Simulation summary

Task: estimate the HSE06 result for Hf(SeO3)2 (P21/c).
Answer: volume of the conventional unit cell 292.9 Å³, number of atoms in the cell 18 and volume per atom 16.27 Å³

Task: estimate the r²SCAN result for rhombohedral GaCu3Sc2 (R-3m).
Answer: volume of the conventional unit cell (hexagonal axes, 18 atoms) 274.7 Å³

Task: estimate the SevenNet-l3i5 (machine-learned potential) result for monoclinic ordered In0.4Ga0.6As (C2).
Answer: volume of the conventional unit cell 520.9 Å³ and number of atoms in the cell 20

Task: estimate the r²SCAN+rVV10 result for Cu2Pd3Te4 (R-3m).
Answer: volume of the conventional unit cell (hexagonal axes, 27 atoms) 557.8 Å³

Q: What does r²SCAN+rVV10 give for tetragonal Zn2NiRu (P4/mmm)?
A: The volume of the conventional unit cell is 49.30 Å³ and the number of formula units Z is 1.

Task: estimate the N12 result for rhombohedral In6IrO12 (R-3).
Answer: volume of the conventional unit cell (hexagonal axes, 57 atoms) 691.9 Å³ and volume per atom 12.14 Å³

Task: estimate the PBEsol result for tetragonal SnTi2BaS6 (P4/mmm).
Answer: volume of the conventional unit cell (10 atoms) 210.0 Å³ and volume per atom 21.00 Å³

Task: estimate the r²SCAN result for monoclinic In2Ag2SeS3 (C2).
Answer: volume of the conventional unit cell 406.6 Å³, number of atoms in the cell 16 and volume per atom 25.41 Å³

Q: What does r²SCAN give for BaAuO2 (C2/m)?
A: The volume of the conventional unit cell is 288.8 Å³ and the number of atoms in the cell is 16.

Task: estimate the PBEsol result for Ir4Cu3Pd (C222).
Answer: volume of the conventional unit cell 211.0 Å³, number of formula units Z 2 and volume per atom 13.19 Å³

Q: What does r²SCAN+rVV10 give for orthorhombic HgRb2Te2 (Ibam)?
A: The volume of the conventional unit cell (Z = 4) is 818.8 Å³.

Task: estimate the r²SCAN+rVV10 result for rhombohedral AlCr2YO6 (R3).
Answer: volume of the conventional unit cell (hexagonal axes) 308.8 Å³ and number of formula units Z 3